Computed values

## orthorhombic InPdZn (Cmcm)
DFT-r2SCAN results
nearest-neighbour bond length d(Pd–Zn): 2.58 angstrom
nearest-neighbour bond length d(Pd–In): 2.81 angstrom

## monoclinic CaK2O12Pu3 (C2/m)
DFT-r2SCAN results
nearest-neighbour bond length d(Pu–O): 1.76 angstrom
nearest-neighbour bond length d(Ca–O): 2.50 angstrom
nearest-neighbour bond length d(K–O): 2.58 angstrom